compound	space group	theory	result
Ti₃S₃Se₂Te	P3m1	DFT (LDA)	cell volume 178.5 Å³; number of formula units Z 1; volume per atom 19.84 Å³
Hg2SSe	P3m1	MACE-MPA-0 (machine-learned potential)	volume of the conventional unit cell 116.3 Å³; number of formula units Z 1
K₂PdHg₂Cl₈	C2/m	PET-OMat-S (machine-learned potential)	cell volume V 789.8 Å³; number of formula units Z 2; volume per atom 30.38 Å³
K₂Ho₂US₆	C2/m	r2SCAN+rVV10	unit-cell volume 608.5 Å³; number of formula units Z 2; volume per atom 27.66 Å³
RbIn₅S₈	C2/m	DFT (r2SCAN)	cell volume 675.9 Å³; number of formula units Z 2
ZrVGe	P4/nmm	DFT-PBE	unit cell volume (Z = 2) 102.1 Å³
Ta2Ni7	C2/m	DFT (r2SCAN)	unit cell volume (18 atoms) 212.9 Å³
Zr2HfN3	Immm	DFT-PBE	cell volume V (12 atoms) 143.8 Å³; volume per atom 11.98 Å³
LaY₆MoSi₈O₂₈	P1	DFT (r2SCAN)	volume of the conventional unit cell (44 atoms) 568.0 Å³
Ca₂Pd	I4/mmm	r2SCAN+rVV10	unit cell volume 167.5 Å³; number of formula units Z 2
Na2PtIn	F-43m	DFT (r2SCAN)	unit cell volume (16 atoms) 313.3 Å³
BaZrO₃	I4/mcm	MACE-MPA-0 (machine-learned potential)	volume of the conventional unit cell (20 atoms) 308.2 Å³
ordered AlAs₀.₇₅Sb₀.₂₅	Pm	PET-MAD-S 1.6 (machine-learned potential)	volume of the unit cell 195.7 Å³; number of atoms in the cell 8
CeBiTe	P4/nmm	DFT-PBEsol	unit cell volume (Z = 2) 178.2 Å³
Co₃NiSi₄	P2₁	GFN1-xTB (tight binding)	unit cell volume 187.9 Å³; number of formula units Z 2
Ru₂TaGe	Fm-3m	DFT-PBEsol	unit cell volume 231.5 Å³; number of atoms in the cell 16
Ge₃Si₃N₈	Pm	DFT-PBE	unit-cell volume 162.6 Å³; number of formula units Z 1
Ba₃La₂Al₂O₈(O₂)	I4/mmm	DFT (r2SCAN)	unit cell volume (Z = 2) 483.8 Å³
Ca17CuMo5ReO36	P1	DFT (r2SCAN)	cell volume V 825.6 Å³; number of atoms in the cell 60; volume per atom 13.76 Å³
TiNb2Ni2Ru	I4/mmm	r2SCAN+rVV10	unit cell volume (Z = 4) 340.4 Å³; volume per atom 14.18 Å³
orthorhombic LuFeO3	Pnma	optB88-vdW	unit cell volume 220.0 Å³; number of atoms in the cell 20
Au₃Pd	P6₃/mmc	DFT (r2SCAN)	cell volume (8 atoms) 134.8 Å³
ordered Mo₃Ge₀.₅Si₀.₅	Pm-3	DFT-PBEsol	volume of the conventional unit cell 116.6 Å³; number of atoms in the cell 8
Rh4Ge3Sb6Te3	R3	DFT (r2SCAN)	volume of the unit cell (hexagonal axes, Z = 3) 1149 Å³
Sc2ZrN3	P-3m1	DFT (r2SCAN)	conventional cell volume (6 atoms) 69.54 Å³; volume per atom 11.59 Å³
HfCuSi	I4/mmm	DFT (r2SCAN)	volume of the unit cell (Z = 4) 181.4 Å³
CoSi₂	P-3m1	PET-MAD-S 1.6 (machine-learned potential)	cell volume V (Z = 1) 35.54 Å³
NaInSTe	Cc	r2SCAN+SOC	unit cell volume 509.5 Å³; number of formula units Z 4; volume per atom 31.84 Å³
Ag₃As₂	C2/m	r2SCAN+rVV10	cell volume V 400.0 Å³; number of formula units Z 4; volume per atom 20.00 Å³
Ba2BeN2	I4/mmm	DFT (r2SCAN)	unit cell volume 204.5 Å³; number of formula units Z 2; volume per atom 20.45 Å³
B11 TiAg	P4/nmm	DFT-PBEsol	volume of the unit cell 66.46 Å³; number of atoms in the cell 4
Na₂LiSbS₄	P-42m	PET-OMat-S (machine-learned potential)	unit cell volume (8 atoms) 299.4 Å³; volume per atom 37.42 Å³